formula, symmetry, system, theory, remark, result
Cl3NbSe, "P2/c, no. 13", n-type carriers, HSE06 + SOC, -, Seebeck coefficient S at T = 900 K and doping concentration 1e+18 cm⁻³ -720 uV/K; Seebeck coefficient S at T = 900 K and doping concentration 1e+19 cm⁻³ -522 uV/K; Seebeck coefficient S at T = 900 K and doping concentration 1e+20 cm⁻³ -324 uV/K; Seebeck coefficient S at T = 900 K and doping concentration 1e+21 cm⁻³ -131 uV/K
Ba5Hf4S13 (barium hafnium sulfide), "I4/mmm, no. 139", p-type carriers, r2SCAN + SOC, "The undoped crystal's own electrons and holes change the coefficient by 10 μV/K or more up to 10¹⁹ per cm³ at 900 K, and the second set's often at heavier doping and lower temperature too. Those values hang on the gap, and on giving electrons and holes the same relaxation time. r2SCAN usually makes a gap too narrow. HSE06 gives these bands a gap of 1.37 eV", Seebeck coefficient S at T = 900 K and doping concentration 1e+19 cm⁻³ 535 uV/K; Seebeck coefficient S at T = 900 K and doping concentration 1e+20 cm⁻³ 360 uV/K; Seebeck coefficient S at T = 900 K and doping concentration 1e+21 cm⁻³ 160 uV/K
BaBi2F8 (barium bismuth fluoride), "C2/m, no. 12", p-type carriers, r2SCAN + SOC, -, Seebeck coefficient S at T = 900 K and doping concentration 1e+18 cm⁻³ 741 uV/K; Seebeck coefficient S at T = 900 K and doping concentration 1e+19 cm⁻³ 543 uV/K; Seebeck coefficient S at T = 900 K and doping concentration 1e+20 cm⁻³ 345 uV/K; Seebeck coefficient S at T = 900 K and doping concentration 1e+21 cm⁻³ 151 uV/K
AlPS2Se2, "P222, no. 16", p-type carriers, HSE06 + SOC, -, Seebeck coefficient S at T = 900 K and doping concentration 1e+18 cm⁻³ 685 uV/K; Seebeck coefficient S at T = 900 K and doping concentration 1e+19 cm⁻³ 486 uV/K; Seebeck coefficient S at T = 900 K and doping concentration 1e+20 cm⁻³ 289 uV/K; Seebeck coefficient S at T = 900 K and doping concentration 1e+21 cm⁻³ 100 uV/K
BaSnTeO6, P-31c, electrons, HSE06 + SOC, -, Seebeck coefficient S at T = 900 K and doping concentration 1e+18 cm⁻³ -538 uV/K; Seebeck coefficient S at T = 900 K and doping concentration 1e+19 cm⁻³ -342 uV/K; Seebeck coefficient S at T = 900 K and doping concentration 1e+20 cm⁻³ -161 uV/K
Ag3AsCa2O6, "C2/m, no. 12", p-type carriers, HSE06 + SOC, -, Seebeck coefficient S at T = 900 K and doping concentration 1e+18 cm⁻³ 763 uV/K; Seebeck coefficient S at T = 900 K and doping concentration 1e+19 cm⁻³ 565 uV/K; Seebeck coefficient S at T = 900 K and doping concentration 1e+20 cm⁻³ 369 uV/K; Seebeck coefficient S at T = 900 K and doping concentration 1e+21 cm⁻³ 188 uV/K
AlFGeSr, "P4/nmm, no. 129", p-type carriers, r2SCAN + SOC, "The undoped crystal's own electrons and holes change the coefficient by 10 μV/K or more up to 10²⁰ per cm³ at 300 K, up to 10²⁰ at 600 K and up to 10²¹ at 900 K, and the second set's often at heavier doping and lower temperature too. Those values hang on the overlap, and on giving electrons and holes the same relaxation time. r2SCAN can close a real gap. HSE06 gives these bands no gap", Seebeck coefficient S at T = 900 K and doping concentration 1e+18 cm⁻³ 47 uV/K; Seebeck coefficient S at T = 900 K and doping concentration 1e+19 cm⁻³ 49 uV/K; Seebeck coefficient S at T = 900 K and doping concentration 1e+20 cm⁻³ 72 uV/K; Seebeck coefficient S at T = 900 K and doping concentration 1e+21 cm⁻³ 86 uV/K
Ga2SSe2, "Cc, no. 9", n-type carriers, HSE06 + SOC, -, Seebeck coefficient S at T = 900 K and doping concentration 1e+18 cm⁻³ -453 uV/K; Seebeck coefficient S at T = 900 K and doping concentration 1e+19 cm⁻³ -261 uV/K; Seebeck coefficient S at T = 900 K and doping concentration 1e+20 cm⁻³ -112 uV/K
HfSn(PO4)2, C2/m, electrons, r2SCAN + SOC, -, Seebeck coefficient S at T = 900 K and doping concentration 1e+18 cm⁻³ -799 uV/K; Seebeck coefficient S at T = 900 K and doping concentration 1e+19 cm⁻³ -600 uV/K; Seebeck coefficient S at T = 900 K and doping concentration 1e+20 cm⁻³ -401 uV/K; Seebeck coefficient S at T = 900 K and doping concentration 1e+21 cm⁻³ -199 uV/K
BaLaMgO6Sb, "F-43m, no. 216", p-type carriers, r2SCAN + SOC, -, Seebeck coefficient S at T = 900 K and doping concentration 1e+18 cm⁻³ 848 uV/K; Seebeck coefficient S at T = 900 K and doping concentration 1e+19 cm⁻³ 649 uV/K; Seebeck coefficient S at T = 900 K and doping concentration 1e+20 cm⁻³ 451 uV/K; Seebeck coefficient S at T = 900 K and doping concentration 1e+21 cm⁻³ 254 uV/K
RbVO3, Pbcm, electrons, HSE06 + SOC, "The electrons are so heavy that they may hop rather than move in bands, which the calculation assumes", Seebeck coefficient S at T = 900 K and doping concentration 1e+18 cm⁻³ -836 uV/K; Seebeck coefficient S at T = 900 K and doping concentration 1e+19 cm⁻³ -637 uV/K; Seebeck coefficient S at T = 900 K and doping concentration 1e+20 cm⁻³ -439 uV/K; Seebeck coefficient S at T = 900 K and doping concentration 1e+21 cm⁻³ -238 uV/K
thallium vanadium sulfide (Tl3VS4), "I-43m, no. 217", p-type carriers, HSE06 + SOC, -, Seebeck coefficient S at T = 900 K and doping concentration 1e+18 cm⁻³ 847 uV/K; Seebeck coefficient S at T = 900 K and doping concentration 1e+19 cm⁻³ 649 uV/K; Seebeck coefficient S at T = 900 K and doping concentration 1e+20 cm⁻³ 451 uV/K; Seebeck coefficient S at T = 900 K and doping concentration 1e+21 cm⁻³ 253 uV/K
ordered Bi2Te1.5Se1.5, "Cm, no. 8", p-type carriers, r2SCAN + SOC, "The undoped crystal's own electrons and holes change the coefficient by 10 μV/K or more up to 10¹⁸ per cm³ at 300 K, up to 10¹⁹ at 600 K and up to 10²⁰ at 900 K, and the second set's often at heavier doping and lower temperature too. Those values, of which some even have their sign reversed, hang on the gap, and on giving electrons and holes the same relaxation time. r2SCAN usually makes a gap too narrow. HSE06 gives these bands a gap of 0.21 eV", Seebeck coefficient S at T = 900 K and doping concentration 1e+18 cm⁻³ -16 uV/K; Seebeck coefficient S at T = 900 K and doping concentration 1e+19 cm⁻³ 24 uV/K; Seebeck coefficient S at T = 900 K and doping concentration 1e+20 cm⁻³ 204 uV/K; Seebeck coefficient S at T = 900 K and doping concentration 1e+21 cm⁻³ 99 uV/K
scandium vanadate (ScVO4), "P2/c, no. 13", n-type carriers, HSE06 + SOC, -, Seebeck coefficient S at T = 900 K and doping concentration 1e+18 cm⁻³ -828 uV/K; Seebeck coefficient S at T = 900 K and doping concentration 1e+19 cm⁻³ -630 uV/K; Seebeck coefficient S at T = 900 K and doping concentration 1e+20 cm⁻³ -432 uV/K; Seebeck coefficient S at T = 900 K and doping concentration 1e+21 cm⁻³ -235 uV/K
praseodymium borate (PrBO3), "Pnma, no. 62", n-type carriers, HSE, -, Seebeck coefficient S at T = 900 K and doping concentration 1e+18 cm⁻³ -773 uV/K; Seebeck coefficient S at T = 900 K and doping concentration 1e+19 cm⁻³ -575 uV/K; Seebeck coefficient S at T = 900 K and doping concentration 1e+20 cm⁻³ -377 uV/K; Seebeck coefficient S at T = 900 K and doping concentration 1e+21 cm⁻³ -183 uV/K
LaY3O6 (lanthanum yttrium oxide), "Ia-3, no. 206", n-type carriers, r2SCAN + SOC, -, Seebeck coefficient S at T = 900 K and doping concentration 1e+18 cm⁻³ -689 uV/K; Seebeck coefficient S at T = 900 K and doping concentration 1e+19 cm⁻³ -491 uV/K; Seebeck coefficient S at T = 900 K and doping concentration 1e+20 cm⁻³ -302 uV/K; Seebeck coefficient S at T = 900 K and doping concentration 1e+21 cm⁻³ -145 uV/K
Mg2HgZnS4 (magnesium mercury zinc sulfide), "I-42m, no. 121", n-type carriers, HSE06 + SOC, -, Seebeck coefficient S at T = 900 K and doping concentration 1e+18 cm⁻³ -451 uV/K; Seebeck coefficient S at T = 900 K and doping concentration 1e+19 cm⁻³ -258 uV/K; Seebeck coefficient S at T = 900 K and doping concentration 1e+20 cm⁻³ -99 uV/K
CrVO4-type indium vanadate, -, n-type carriers, HSE06 + SOC, -, Seebeck coefficient S at T = 900 K and doping concentration 1e+18 cm⁻³ -796 uV/K; Seebeck coefficient S at T = 900 K and doping concentration 1e+19 cm⁻³ -598 uV/K; Seebeck coefficient S at T = 900 K and doping concentration 1e+20 cm⁻³ -400 uV/K; Seebeck coefficient S at T = 900 K and doping concentration 1e+21 cm⁻³ -208 uV/K
beryllium selenide (BeSe), "P4_2/mnm, no. 136", p-type carriers, HSE06 + SOC, -, Seebeck coefficient S at T = 900 K and doping concentration 1e+18 cm⁻³ 662 uV/K; Seebeck coefficient S at T = 900 K and doping concentration 1e+19 cm⁻³ 464 uV/K; Seebeck coefficient S at T = 900 K and doping concentration 1e+20 cm⁻³ 273 uV/K; Seebeck coefficient S at T = 900 K and doping concentration 1e+21 cm⁻³ 118 uV/K
SrAl2O4, Ama2, holes, r2SCAN + SOC, -, Seebeck coefficient S at T = 900 K and doping concentration 1e+18 cm⁻³ 826 uV/K; Seebeck coefficient S at T = 900 K and doping concentration 1e+19 cm⁻³ 628 uV/K; Seebeck coefficient S at T = 900 K and doping concentration 1e+20 cm⁻³ 430 uV/K; Seebeck coefficient S at T = 900 K and doping concentration 1e+21 cm⁻³ 233 uV/K
TlScS2 (thallium scandium sulfide), "P6_3/mmc, no. 194", p-type carriers, r2SCAN + SOC, "The undoped crystal's own electrons and holes change the coefficient by 10 μV/K or more up to 10¹⁸ per cm³ at 900 K, and the second set's often at heavier doping and lower temperature too. Those values hang on the gap, and on giving electrons and holes the same relaxation time. r2SCAN usually makes a gap too narrow. HSE06 gives these bands a gap of 1.27 eV", Seebeck coefficient S at T = 900 K and doping concentration 1e+18 cm⁻³ 496 uV/K; Seebeck coefficient S at T = 900 K and doping concentration 1e+19 cm⁻³ 338 uV/K; Seebeck coefficient S at T = 900 K and doping concentration 1e+20 cm⁻³ 155 uV/K
Sn2Sb2Te4S, P-3m1, electrons, r2SCAN + SOC, "The undoped crystal's own electrons and holes change the coefficient by 10 μV/K or more up to 10¹⁸ per cm³ at 300 K, up to 10¹⁹ at 600 K and up to 10²⁰ at 900 K, and the second set's often at heavier doping and lower temperature too. Those values, of which some even have their sign reversed, hang on the gap, and on giving electrons and holes the same relaxation time. r2SCAN usually makes a gap too narrow. HSE06 gives these bands a gap of 0.11 eV", Seebeck coefficient S at T = 900 K and doping concentration 1e+18 cm⁻³ 43 uV/K; Seebeck coefficient S at T = 900 K and doping concentration 1e+20 cm⁻³ -207 uV/K
Cu3S3SeV, "R3m, no. 160", n-type carriers, r2SCAN + SOC, "The undoped crystal's own electrons and holes change the coefficient by 10 μV/K or more up to 10¹⁹ per cm³ at 900 K, and the second set's often at heavier doping and lower temperature too. Those values, of which some even have their sign reversed, hang on the gap, and on giving electrons and holes the same relaxation time. r2SCAN usually makes a gap too narrow. HSE06 gives these bands a gap of 1.88 eV", Seebeck coefficient S at T = 900 K and doping concentration 1e+18 cm⁻³ 75 uV/K; Seebeck coefficient S at T = 900 K and doping concentration 1e+19 cm⁻³ -591 uV/K; Seebeck coefficient S at T = 900 K and doping concentration 1e+20 cm⁻³ -426 uV/K; Seebeck coefficient S at T = 900 K and doping concentration 1e+21 cm⁻³ -233 uV/K
Na3AlAs2 (sodium aluminum arsenide), "Ibam, no. 72", n-type carriers, HSE06 + SOC, -, Seebeck coefficient S at T = 900 K and doping concentration 1e+18 cm⁻³ -474 uV/K; Seebeck coefficient S at T = 900 K and doping concentration 1e+19 cm⁻³ -290 uV/K; Seebeck coefficient S at T = 900 K and doping concentration 1e+20 cm⁻³ -168 uV/K